Q: What does r2SCAN meta-GGA give for Zr₃Ca₂O₈ (C2/m, no. 12) (calculated at 300 K)?
A: The median mean free path of heat-carrying phonons is 44 nm, the median phonon group velocity (heat-carrying modes) is 3.4 km s⁻¹ and the κ-weighted median phonon relaxation time is 12 ps.

Task: estimate the r2SCAN meta-GGA result for SmO₂H₂Cl (Pnma, no. 62) (calculated at 300 K).
Answer: median mean free path of heat-carrying phonons 18 nm, median phonon group velocity (heat-carrying modes) 2.3 km s⁻¹ and κ-weighted median phonon relaxation time 7.8 ps

Q: What does r2SCAN meta-GGA give for AuRhS2 (C2/c) (at 300 K)?
A: The median mean free path of heat-carrying phonons is 43 nm, the median phonon group velocity (heat-carrying modes) is 2.3 km s⁻¹ and the κ-weighted median phonon relaxation time is 20 ps.

Task: estimate the r2SCAN meta-GGA result for TiSn2O4 (P42/mbc) (at 300 K).
Answer: median mean free path of heat-carrying phonons 25 nm, median phonon group velocity (heat-carrying modes) 2.4 km s⁻¹ and κ-weighted median phonon relaxation time 9.3 ps